First-principles data

r²SCAN+rVV10 gives C23H19N3S2 (No. 5) a ⟨V_Bader⟩(C) of 10.1 Å3, a ⟨V_Bader⟩(H) of 6.5 Å3, a ⟨V_Bader⟩(N) of 15.2 Å3 and a ⟨V_Bader⟩(S) of 25.7 Å3.
r²SCAN+rVV10 with HSE06 band edges predicts that CdTe (110) (F-43m) on a Si (100) (Fd-3m) substrate, coincidence cell 2 has a VBM of CdTe relative to Si of -0.662 eV and a CBM of CdTe relative to Si of -0.487 eV. As measured, the interface of Si with CdTe has a valence band offset of 0.75 eV (Si's edge is the higher, amorphous Si on cleaved CdTe, photoemission) and a conduction band offset of 0.42 eV (Si's edge is the higher, amorphous Si on cleaved CdTe, photoemission).
r²SCAN predicts that Nb2FeNiSn2 (No. 122) (remark: signs depend on the cell's orientation) has an EO coefficient r63 of 2.68 pm/V and an EO coefficient r41 of 2.22 pm/V.
r²SCAN predicts that a Zr3Au4Sn4(221) slab (No. 215) (remark: may be polar) has a surface energy γ of 1.32 J/m².
r²SCAN+U predicts that CsNa2Mo3O6 (P-3m1) has an atomic volume of 13.2 Å^3/atom.
r²SCAN gives Zr6CuSn2 (No. 189) a ⟨V_Bader⟩(Zr) of 18.7 Å3, a ⟨V_Bader⟩(Cu) of 22.5 Å3 and a ⟨V_Bader⟩(Sn) of 30.7 Å3.
r²SCAN shifted to the HSE06 gap predicts that La3RhO7 (Cmcm) has a theoretical energy difference ΔE (absorption onset minus band gap) of 0.26 eV, a direct optical absorption onset E_onset at 10 μm⁻¹ of 1.32 eV, a direct optical absorption coefficient α at λ = 589 nm of 9.4 per μm and a maximum theoretical PV efficiency for a 0.5-micrometer-thick absorber (direct absorption only) of 23.5 %.
PBEsol gives CsRbSbF5 (Amm2) (+1.6% biaxial strain in the (100) plane, other dimensions held) a min. optical phonon freq. at Γ (imag. as negative) of 15.49 cm-1, an average high-frequency dielectric constant of 2.418 and a directionally averaged long-wavelength refractive index of 1.555.
r²SCAN+rVV10 gives La6BiSb2As3 (C2/m) an As 4s partial density of states at the Fermi level per eV per As atom of 0.00 and an As 4p partial density of states at the Fermi level per eV per As atom of 0.037.
r²SCAN+rVV10 gives C18H12ClN2O2Rh (P-1) a minimum H–C interatomic distance of 1.08 Å, a minimum C–O interatomic distance of 1.14 Å, a closest C–C contact distance of 1.22 Å, a minimum N–C interatomic distance of 1.34 Å, a minimum Rh–C interatomic distance of 1.82 Å and a minimum Rh–Cl interatomic distance of 2.39 Å.
r²SCAN+rVV10 gives C8H10BrNO (No. 2) an E above hull of 156 meV atom⁻¹, an E_coh per atom of 4.71 eV per atom and a volumetric mass density of 1.81 g/cm3.
r²SCAN+rVV10 shifted to the HSE06 gap gives K2Te2 (P-62m) a theoretical energy difference ΔE (absorption onset minus band gap) of 2.02 eV, a direct optical absorption onset E_onset at 10 μm⁻¹ of 3.02 eV, a direct optical absorption coefficient α at λ = 589 nm of 0.19 per μm and a maximum theoretical PV efficiency for a 0.5-micrometer-thick absorber (direct absorption only) of 3.1 %.
r²SCAN+rVV10 predicts that Pt3Bi4Te2 (No. 157) has a ⟨V_Bader⟩(Pt) of 23.2 Å3, a ⟨V_Bader⟩(Bi) of 27.3 Å3 and a ⟨V_Bader⟩(Te) of 28.8 Å3.
r²SCAN shifted to the HSE06 gap gives Ag2SiAs2 (No. 122) an index of refraction at 589 nm for light polarized perpendicular to the c-axis of 4.67 and a n (E ∥ c, λ = 589 nm) of 4.57.
PET-OMat-S (machine-learned potential) predicts that CoPdSi4 (No. 166) has a polycrystalline shear modulus in the Voigt-Reuss-Hill approximation of 44.23 GPa, a Hill-averaged Young's modulus of 120.1 GPa, an elastic tensor component C11 of 206.4 GPa, an elastic tensor component C12 of 114.9 GPa, an elastic tensor component C13 of 109.0 GPa and an elastic tensor component C33 of 184.4 GPa.
r²SCAN+U+rVV10 predicts that CsKMnBr4 (No. 11) (remark: elastically unstable) has an elastic tensor component C46 of -2.7 GPa.